Computed values

Y₂Hf₂Sn₂N [I4/mmm, No. 139] by r2SCAN => calculated SOC-corrected band gap 0.00 eV
AgPt2S4 [P2/m] by r2SCAN => convex hull distance ΔE_hull 0.0 meV/atom, cohesive energy per atom 4.12 eV per atom, density 7.63 g cm⁻³, formation energy per atom including spin-orbit coupling -0.397 eV per atom
GdBiTe₃ [R3m, No. 160] by r2SCAN => bulk modulus B0 22 GPa
Al₃Sc (111)/Ti-terminated Ti₂AlN (0001) (211 MAX type) stack by r2SCAN+rVV10 => work of separation W_sep 3.79 J m⁻², adhesion energy Wad (capped at twice the metal's surface energy) 3.00 J m⁻², Young–Dupré contact angle 0 deg, interfacial separation 2.31 Å
Ba4AsO [Cm] by r2SCAN+rVV10 => elastic constant C44 9.3 GPa, elastic constant C55 6.8 GPa, elastic constant C66 6.9 GPa, elastic constant C15 1.9 GPa, elastic constant C25 -0.8 GPa, elastic constant C35 1.4 GPa
CaIn₂O₄ [Pnma, No. 62] by r2SCAN (remark: without LO-TO splitting) => top zone-centre optical mode 656 cm⁻¹
merwinite (Ca₃MgSi₂O₈), (100) facet, top layer O (out of CaO₂), then CaO (out of CaO₂) and Si by r2SCAN => height of occupied surface states above the valence-band maximum (VBM) 1.03 eV, unoccupied surface-state position below the conduction band edge 0.94 eV, mean in-plane tensile surface stress 1.0 N/m
Rb₄LaCe₃Te₈ [R-3m, No. 166] by r2SCAN+rVV10 => net magnetic moment μ 0.06 Bohr magnetons per atom
PtCrSbO₆ [P4₂nm, No. 102], temp. 300 K by r2SCAN+U => a-axis lattice thermal conductivity of a single 100 nm grain 15 W/m·K, single-grain lattice thermal conductivity κl (b axis, 100 nm grain) 15 W/m·K, lattice thermal conductivity κL of an individual 100 nm crystallite along the c axis 18 W/m·K
Cs₃Tl₂NpF₉ [P-3m1, No. 164] by r2SCAN+U => abs(m_spin) on Np (SOC) 2.45 μ_B, total spin moment M_spin with spin–orbit coupling (SOC) 2.87 μB per formula unit
P6/mmm AlB2(0001) on Fm-3m Mg2Sn(111) by r2SCAN+rVV10 (remark: this method failed a lab check: work of separation) => work of separation W_sep 1.05 J m⁻²
GdNi₂Hg [Pmma, No. 51], 155Gd Mössbauer resonance by r2SCAN => Gd isomer shift relative to the SmPd₃ source 0.28 mm/s, quadrupole coupling eQV_zz at the Gd site 2.12 mm/s, Vzz(Gd) 4.81 ×10²¹ V/m², ηQ(Gd) 0.29
cubic Rb2TiF6 [Fm-3m], (331) surface, ending in 2 F over RbF, from the bulk band edges by HSE06 => surface ionization potential 10.16 eV
Y₃Cu₄Sn₂Si₂ [Immm, No. 71] by r2SCAN => formation energy per atom -0.64 eV per atom
CsSbO₂ [C2/c, No. 15] by TPSS => calculated minimum direct band gap 2.583 eV
HfNb₂Al₂ [P4/mbm, No. 127] by r2SCAN => volume-specific absorption cross-section σ_abs/V of a small sphere in H₂O (400–700 nm) 13 μm²/μm³, volume-specific absorption cross-section σ_abs/V of a small sphere in H₂O (700–1350 nm) 6.5 μm²/μm³
ScAl₃ (111) on top of BaNiO₃ (10-10) by r2SCAN+rVV10 => shortest interfacial contact distance 1.77 Å, interface dipole (ID) 1.82 eV
K₃F₂Br [Immm, No. 71] by SevenNet-0 (machine-learned potential) => lowest zone-centre optic mode frequency (negative when imaginary) 49.98 cm⁻¹
(110)-oriented CaNi₂In₂ surface [C2/m, No. 12], 11.1 Å thin film by PBEsol => vacuum work function 4.15 eV
BaHfSnTe₅ [P1, No. 1] by r2SCAN => net magnetic moment μ 0.00 Bohr magnetons per atom
HfTa2Fe3 [P4/mmm] by PBEsol+SOC => mean density of states in a window of roughly ±0.2 eV centred on EF 0.748 states/eV per atom, largest local magnetic moment (spin contribution) 0.989 μ_B, maximum on-site orbital magnetic moment (absolute value) 0.035 μ_B
(110)-oriented ScB₁₂ surface [Fm-3m, No. 225], top layer half a plane of ScB₂, then 5 B by r2SCAN => surface energy 2.62 J m⁻²
Sc₃Ir₂Si₄ [Pnma, No. 62] by r2SCAN => formation energy per atom -1.03 eV per atom
TaV₃C [C2/m, No. 12] by r2SCAN => rigidity modulus 100 GPa, Young's modulus 260 GPa